{"compound": "HfSiS", "space_group": "P4/nmm", "method": "DFT (r2SCAN)", "L* (CIELAB colour)": 71, "a*": -1, "CIELAB b*": 2, "colour coordinate C* (CIELAB)": 2}
{"compound": "Ca3Ir4Al7", "space_group": "C2/m", "method": "DFT (r2SCAN)", "L* (CIELAB colour)": 79, "a*": 4, "CIELAB b*": 1, "colour coordinate C* (CIELAB)": 4}
{"compound": "ZrNb2Si2", "space_group": "P4/mbm", "method": "DFT (r2SCAN)", "L* (CIELAB colour)": 77, "a*": 0.00, "CIELAB b*": 3, "colour coordinate C* (CIELAB)": 3}
{"compound": "D03-ordered Fe3Al", "method": "DFT (r2SCAN)", "L* (CIELAB colour)": 80}
{"compound": "Mg4Pt5Sn6", "space_group": "R3m", "method": "DFT (r2SCAN)", "L* (CIELAB colour)": 82, "a*": 2, "CIELAB b*": 26, "colour coordinate C* (CIELAB)": 26}
{"compound": "ZrTi2InC", "space_group": "P4/mmm", "method": "DFT (r2SCAN)", "L* (CIELAB colour)": 77, "a*": -3, "CIELAB b*": -3, "colour coordinate C* (CIELAB)": 4}
{"compound": "YSc2Al2", "space_group": "Cmcm", "method": "DFT (r2SCAN)", "L* (CIELAB colour)": 80, "a*": -1, "CIELAB b*": 4, "colour coordinate C* (CIELAB)": 4}
{"compound": "Hf4Ru5Ga", "space_group": "P4/mmm", "method": "DFT (r2SCAN)", "L* (CIELAB colour)": 75, "a*": 1, "CIELAB b*": 1, "colour coordinate C* (CIELAB)": 1}
{"compound": "Sc2Ru", "space_group": "I4/mmm", "method": "DFT (r2SCAN)", "L* (CIELAB colour)": 71, "a*": 2, "CIELAB b*": 1, "colour coordinate C* (CIELAB)": 2}
{"compound": "ordered ZnGa1.5Al0.5", "space_group": "Cmmm", "method": "DFT (r2SCAN)", "L* (CIELAB colour)": 95, "a*": 0.00, "CIELAB b*": -1, "colour coordinate C* (CIELAB)": 1}
{"compound": "Ba2CaPd4Sb3", "space_group": "P-4m2", "method": "r2SCAN+rVV10", "L* (CIELAB colour)": 68, "a*": 11, "CIELAB b*": 4, "colour coordinate C* (CIELAB)": 11}
{"compound": "Rh4CuZn5", "space_group": "P4/mmm", "method": "DFT (r2SCAN)", "L* (CIELAB colour)": 79, "a*": 1, "CIELAB b*": -1, "colour coordinate C* (CIELAB)": 2}
{"compound": "SrRh2SnBi", "space_group": "P4/nmm", "method": "DFT (r2SCAN)", "L* (CIELAB colour)": 77, "a*": -1, "CIELAB b*": 7, "colour coordinate C* (CIELAB)": 7}
{"compound": "LaMg5Ni", "space_group": "Cmcm", "method": "DFT (r2SCAN)", "L* (CIELAB colour)": 85, "a*": 0.00, "CIELAB b*": -1, "colour coordinate C* (CIELAB)": 1}
{"compound": "MgTi2Co3", "space_group": "P4/mmm", "method": "DFT (r2SCAN)", "L* (CIELAB colour)": 77, "a*": 0.00, "CIELAB b*": -1, "colour coordinate C* (CIELAB)": 1}
{"compound": "W2AlGe3", "space_group": "P4mm", "method": "DFT (r2SCAN)", "L* (CIELAB colour)": 75, "a*": 2, "CIELAB b*": 1, "colour coordinate C* (CIELAB)": 2}
{"compound": "BaBiAs", "space_group": "P2_1/m", "method": "r2SCAN+rVV10", "L* (CIELAB colour)": 77, "a*": 0.00, "CIELAB b*": 15, "colour coordinate C* (CIELAB)": 15}
{"compound": "HfZrRh2", "space_group": "Cmcm", "method": "DFT (r2SCAN)", "L* (CIELAB colour)": 75, "a*": 0.00, "CIELAB b*": 7, "colour coordinate C* (CIELAB)": 7}
{"compound": "Ba2Al7Si", "space_group": "P-4m2", "method": "DFT (r2SCAN)", "L* (CIELAB colour)": 82, "a*": -1, "CIELAB b*": -2, "colour coordinate C* (CIELAB)": 3}
{"compound": "BaGaF6", "space_group": "R-3m", "method": "DFT (r2SCAN)", "L* (CIELAB colour)": 13, "a*": 1, "CIELAB b*": -7, "colour coordinate C* (CIELAB)": 7}
{"compound": "Hf3Rh2Cu", "space_group": "P4/mmm", "method": "DFT (r2SCAN)", "L* (CIELAB colour)": 76, "a*": 2, "CIELAB b*": 20, "colour coordinate C* (CIELAB)": 20}
{"compound": "CaAg3O4", "space_group": "Pm-3n", "method": "DFT (r2SCAN)", "L* (CIELAB colour)": 53, "a*": -23, "CIELAB b*": 4, "colour coordinate C* (CIELAB)": 23}
{"compound": "Pd6PtZn", "space_group": "Fm-3m", "method": "DFT (r2SCAN)", "L* (CIELAB colour)": 86, "CIELAB b*": 7, "colour coordinate C* (CIELAB)": 7}
{"compound": "Zr2Cu4As5", "space_group": "I4/mmm", "method": "DFT (r2SCAN)", "L* (CIELAB colour)": 78, "a*": 0.00, "CIELAB b*": 5, "colour coordinate C* (CIELAB)": 5}
{"compound": "V3PN", "space_group": "Cmcm", "method": "DFT (r2SCAN)", "L* (CIELAB colour)": 83, "a*": 0.00, "CIELAB b*": 7, "colour coordinate C* (CIELAB)": 7}
{"compound": "NdRhIn5", "space_group": "P4/mmm", "method": "DFT (r2SCAN)", "L* (CIELAB colour)": 82, "a*": -2, "CIELAB b*": 1, "colour coordinate C* (CIELAB)": 3}
{"compound": "Mn2Ni3Ga", "space_group": "P-3m1", "method": "DFT (r2SCAN)", "L* (CIELAB colour)": 73, "a*": 0.00, "CIELAB b*": 6, "colour coordinate C* (CIELAB)": 6}
{"compound": "MnRhPdZn", "space_group": "F-43m", "method": "DFT (r2SCAN)", "L* (CIELAB colour)": 79, "a*": -1, "CIELAB b*": 1, "colour coordinate C* (CIELAB)": 2}
{"compound": "SrMg2InSn2", "space_group": "P-3m1", "method": "DFT (r2SCAN)", "L* (CIELAB colour)": 85, "a*": -2, "CIELAB b*": 1, "colour coordinate C* (CIELAB)": 2}
{"compound": "BaRh2GaP", "space_group": "I4mm", "method": "DFT (r2SCAN)", "L* (CIELAB colour)": 73, "a*": 3, "CIELAB b*": 4, "colour coordinate C* (CIELAB)": 5}
{"compound": "RuPdZnGa", "space_group": "Pmmm", "method": "DFT (r2SCAN)", "L* (CIELAB colour)": 76, "a*": 3, "CIELAB b*": 0.00, "colour coordinate C* (CIELAB)": 3}
{"compound": "Sc4Pt2Ag", "space_group": "R-3m", "method": "DFT (r2SCAN)", "L* (CIELAB colour)": 68, "a*": 10, "CIELAB b*": 7, "colour coordinate C* (CIELAB)": 12}